DFT results

With DFT (r2SCAN), we obtain for Ni8Ge in I4/mmm a unit cell volume (Z = 2) of 193.7 Å³ and a volume per atom of 10.76 Å³.
Calculations on Nb3AlC2 in P63/mmc with DFT-PBE yield a unit cell volume (Z = 2) of 163.6 Å³.
Calculations on tribarium silicate in P-43m with DFT (r2SCAN) yield a unit cell volume (Z = 1) of 165.3 Å³ and a volume per atom of 18.36 Å³.
With PET-MAD-S 1.6 (machine-learned potential), we obtain for Al2PAs in R3m a unit cell volume (hexagonal axes) of 260.4 Å³, a number of formula units Z of 3 and a volume per atom of 21.70 Å³.
With r2SCAN+rVV10, we obtain for LuRh2In in Fm-3m a unit cell volume of 273.4 Å³, a number of formula units Z of 4 and a volume per atom of 17.09 Å³.
Calculations on Mo2As3 in C2/m with PET-OMAD-S (machine-learned potential) yield a unit cell volume (Z = 4) of 338.6 Å³.
Calculations on Si3H(NH2)NCl7 in P1 with r2SCAN+D4 yield a unit cell volume of 332.4 Å³ and a number of formula units Z of 1.
Calculations on Na2PdS2 in Cmc21 with r2SCAN+rVV10 yield a unit cell volume of 391.6 Å³, a number of formula units Z of 4 and a volume per atom of 19.58 Å³.
Calculations on K2CdCl4 in C2/m with hybrid DFT (HSE06) yield a unit cell volume of 398.7 Å³ and a number of atoms in the cell of 14.
With vdW-DF, we obtain for CoPt3 in Pm-3m a unit cell volume (4 atoms) of 61.50 Å³.
With DFT (r2SCAN), we obtain for GaAlP2 in P-4m2 a unit cell volume of 81.55 Å³ and a number of formula units Z of 1.
Calculations on Na2BaP2 in I4/mmm with hybrid DFT (HSE06) yield a unit cell volume of 246.5 Å³, a number of atoms in the cell of 10 and a volume per atom of 24.65 Å³.
With PBE+D3(BJ), we obtain for Ca2N in R-3m a unit cell volume (hexagonal axes, Z = 3) of 207.2 Å³.
With SevenNet-l3i5 (machine-learned potential), we obtain for HfZr2GeO8 in P-4m2 a unit cell volume of 136.3 Å³, a number of formula units Z of 1 and a volume per atom of 11.36 Å³.
With DFT-PBEsol, we obtain for Mn4CoGe in Cmmm (remark: doubtful) a unit cell volume (Z = 2) of 133.7 Å³.
With DFT-PBEsol, we obtain for antiperovskite La3InN a unit cell volume (5 atoms) of 130.2 Å³ and a volume per atom of 26.03 Å³.